Simulation summary

Task: estimate the r2SCAN+rVV10 result for EuPO3 (P312).
Answer: unit cell volume (10 atoms) 155.7 Å³

Q: What does r²SCAN give for Re2BeSi (#99)?
A: The volume of the conventional unit cell (4 atoms) is 48.96 Å³ and the volume per atom is 12.24 Å³.

Task: estimate the PBEsol result for B20 rhodium germanide.
Answer: volume of the unit cell (8 atoms) 115.1 Å³

Q: What does r2SCAN+U give for Ni3Mo2O8(SeO3) (P-1)?
A: The cell volume (Z = 2) is 400.9 Å³ and the volume per atom is 11.79 Å³.

Task: estimate the PET-OMAD-S (machine-learned potential) result for IrAgCdSn (#4).
Answer: cell volume V 146.0 Å³ and number of formula units Z 2

Q: What does LDA give for MgPb3Se3Te (#160)?
A: The volume of the conventional unit cell (hexagonal axes, 24 atoms) is 702.8 Å³.

Q: What does r²SCAN give for ZnPd3Se4 (#218)?
A: The unit-cell volume is 319.2 Å³ and the number of formula units Z is 2.

Task: estimate the r²SCAN result for Cu2CdGeS3Se (#8).
Answer: volume of the unit cell 328.9 Å³ and number of atoms in the cell 16

Task: estimate the r²SCAN result for Zn3MnVN4 (#31).
Answer: unit-cell volume 429.1 Å³ and number of atoms in the cell 36

Task: estimate the vdW-DF3-opt2 result for NaCeP2Se6 (#14).
Answer: conventional cell volume 1000 Å³ and number of atoms in the cell 40

Task: estimate the r2SCAN+rVV10 result for GeSbBr8 (#2).
Answer: conventional cell volume 1328 Å³ and number of atoms in the cell 40

Q: What does r²SCAN give for PtAl16Ti7O40 (#42)?
A: The cell volume (256 atoms) is 2616 Å³.